According to HSE06, cubic IrZrSr2O6 in Fm-3m, no. 225 has a calculated bandgap E$_g$ for a single spin orientation of 3.89 eV.
At the HSE06 level, tetragonal Ra$_3$AlO$_5$ in I4/mcm, no. 140 shows a calculated bandgap E$_g$ for a single spin orientation of 5.80 eV.
According to HSE06, rhombohedral Cs$_3$K(O$_2$)$_3$ in R$\bar{3}$c, no. 167 has a calculated bandgap E$_g$ for a single spin orientation of 5.13 eV.
At the HSE06 level, cubic Sr$_4$MgFe$_3$O$_{12}$ in Im$\bar{3}$m, no. 229 shows a calculated bandgap E$_g$ for a single spin orientation of 2.18 eV.